{"formula": "C6H12AgN2O8", "sg": "P-1, #2", "xc": "r2SCAN+D3(BJ)", "unit cell volume [Å³]": 262.5, "number of atoms in the cell": 29}
{"formula": "stishovite (silicon(IV) oxide)", "sg": "P42/mnm, #136", "xc": "non-SCC DFTB (tight binding)", "unit cell volume (Z = 2) [Å³]": 44.88}
{"formula": "Heusler Co2MnSi", "sg": "Fm-3m, #225", "xc": "GGA-PBE", "cell volume V (16 atoms) [Å³]": 178.4, "volume per atom [Å³]": 11.15}
{"formula": "beta-NaFeO2-type zinc germanium dinitride", "xc": "MACE-MPA-0 (machine-learned potential)", "unit-cell volume (Z = 4) [Å³]": 189.5}
{"formula": "AuAgCd6", "sg": "R-3m", "xc": "GGA-PBE", "unit cell volume (hexagonal axes, Z = 3) [Å³]": 497.3}
{"formula": "trirutile cobalt(II) tantalate", "xc": "r²SCAN", "unit-cell volume (Z = 2) [Å³]": 205.4}
{"formula": "Zr2IrCo3Si4", "sg": "P-4m2", "xc": "PET-OMat-S (machine-learned potential)", "unit cell volume [Å³]": 141.1, "number of atoms in the cell": 10}
{"formula": "Sc3Cu2", "sg": "P4/mmm, #123", "xc": "GGA-PBEsol", "unit-cell volume [Å³]": 180.1, "number of atoms in the cell": 10, "volume per atom [Å³]": 18.01}
{"formula": "ordered Mg0.5Zn0.5Se", "sg": "P-6m2, #187", "xc": "r²SCAN", "cell volume [Å³]": 94.03, "number of atoms in the cell": 4}
{"formula": "ScSi2VO8", "sg": "I-4m2", "xc": "RPBE", "volume of the unit cell (Z = 2) [Å³]": 250.6}
{"formula": "BaSrBiF", "sg": "P4/nmm, #129", "xc": "LDA", "cell volume V (8 atoms) [Å³]": 242.1}
{"formula": "CaAl2ZrO6", "sg": "P4/mmm, #123", "xc": "MACE-MPA-0 (machine-learned potential)", "cell volume [Å³]": 100.0, "number of atoms in the cell": 10}
{"formula": "WTi3Si3Ge", "sg": "Pm", "xc": "r²SCAN", "volume of the conventional unit cell (Z = 1) [Å³]": 120.3, "volume per atom [Å³]": 15.04}
{"formula": "Sr5Ti2N6", "sg": "C2/c, #15", "xc": "r²SCAN", "conventional cell volume (52 atoms) [Å³]": 961.0}
{"formula": "CsThPS", "sg": "Pnma, #62", "xc": "r²SCAN", "unit-cell volume (Z = 4) [Å³]": 523.0, "volume per atom [Å³]": 32.69}
{"formula": "SrRhFeB2", "sg": "I-4m2", "xc": "HISS", "remark": "doubtful: a missing or small moment may come from starting with too little spin, or none", "unit cell volume (Z = 2) [Å³]": 153.2}
{"formula": "HfSn3O8", "sg": "P-4m2, #115", "xc": "GGA-PBEsol", "unit cell volume (Z = 1) [Å³]": 135.5}
{"formula": "cubic barium metatitanate", "sg": "Pm-3m, #221", "xc": "PBE+SOC", "unit-cell volume [Å³]": 65.69, "number of atoms in the cell": 5}
{"formula": "HfNbGe2", "sg": "P4/mmm", "xc": "optB86b-vdW", "volume of the conventional unit cell (Z = 1) [Å³]": 75.87, "volume per atom [Å³]": 18.97}
{"formula": "Rb2BaMo2O8", "sg": "R-3m", "xc": "r2SCAN+rVV10", "unit-cell volume (hexagonal axes, 39 atoms) [Å³]": 689.1}
{"formula": "EuGe2-type barium silicide", "xc": "CHGNet 0.3.0 (machine-learned potential)", "cell volume V (Z = 1) [Å³]": 77.66}
{"formula": "wurtzite InN", "sg": "P63mc", "xc": "MS2", "unit cell volume (Z = 2) [Å³]": 62.62}
{"formula": "WNi3", "sg": "P4/mmm, #123", "xc": "r²SCAN", "conventional cell volume [Å³]": 47.39, "number of formula units Z": 1, "volume per atom [Å³]": 11.85}
{"formula": "RbNa2TaSe4", "sg": "I-42m, #121", "xc": "optB88-vdW", "unit cell volume (Z = 2) [Å³]": 508.6, "volume per atom [Å³]": 31.79}